Simulation summary

MgNi₂Cu₃ (space group P6/mmm)
functional: r2SCAN
interband contribution to ε_2 at 0.5 eV: 90
interband contribution to ε_2 at 0.75 eV: 41
interband contribution to ε_2 at 1 eV: 31
interband contribution to ε_2 at 1.25 eV: 23
interband contribution to ε_2 at 1.5 eV: 16
interband contribution to ε_2 at 2 eV: 13

FeRuO₄ (001) surface (space group P2₁/c), terminated by 2 O, with FeRu beneath
functional: r2SCAN
Fe magnetic moment (topmost sites, within atomic spheres): 3.41 Bohr magnetons
Ru magnetic moment (topmost sites, within atomic spheres): 1.13 Bohr magnetons

BaTiO3 (space group C2/m), (001) surface, 6.0 Å film
functional: PBEsol
γ_surf: 0.77 J m-2

LaCoSn (space group C2/m)
functional: r2SCAN
elastic constant C46: 5.3 GPa

C₃₀H₃₀N₂O₁₆Y₂ (space group P1̄)
functional: r2SCAN+rVV10 shifted to the HSE06 gap
direct absorption onset at α = 1 μm⁻¹: 4.39 eV
computed excess of the optical onset over the energy gap: 0.00 eV
direct absorption onset at α = 10 μm⁻¹: 4.73 eV
coefficient of direct absorption for 589 nm light: 0.00 per μm
maximum theoretical PV efficiency for a 0.5-micrometer-thick absorber (direct absorption only): 0.0 %

Ga₃Al₃As₄Sb₂ (space group Cm)
functional: PBEsol
volume: 24.7 Å³/atom

BaSrAgBi (110) surface (space group F4̄3m), 11.5 Å film
functional: HSE06
γ_surf: 0.45 J m-2

Zr₂InC MAX phase, p-type transport
functional: r2SCAN + spin-orbit coupling
remark: The undoped crystal's own electrons and holes change the coefficient by 10 μV/K or more up to 10²¹ per cm³ at 300 K, up to 10²¹ at 600 K and up to 10²¹ at 900 K, and the second set's often at heavier doping and lower temperature too. Those values hang on the overlap, and on giving electrons and holes the same relaxation time. r2SCAN can close a real gap. HSE06 gives these bands no gap
900 K Seebeck coefficient when doped to 1e+18 carriers per cubic centimeter: 12 μV/K
900 K Seebeck coefficient when doped to 1e+19 carriers per cubic centimeter: 12 μV/K
900 K Seebeck coefficient when doped to 1e+20 carriers per cubic centimeter: 13 μV/K
900 K Seebeck coefficient when doped to 1e+21 carriers per cubic centimeter: 15 μV/K

ZnGe₃O₄ (space group Pmm2)
functional: MS-PBEl
electron band mass: 0.67 m_e

Pb₄ZrTi₃O₁₂ (space group I4mm)
functional: HSE06
computed electronic band gap: 3.33 eV

AsP (space group C2/m)
functional: MS-B86bl
remark: doubtful: it relaxed to a cell whose proportions differ from the given one's by over 8%
density of states within about 0.2 eV of the Fermi energy: 0.156 states/eV per atom
Fermi-surface average of v_F: 5.663 10⁵ m/s

ZrNi (space group Pmma)
functional: r2SCAN
unscreened plasma frequency: 4.16 eV
root-mean-square Fermi velocity: 4.59 ×10⁵ m/s
ρλ: 13.7 ×10⁻¹⁶ Ω m²
minimum plasma frequency: 3.38 eV
maximum plasma frequency: 4.97 eV
resistivity–mean free path product along the best axis: 9.73 ×10⁻¹⁶ Ω m²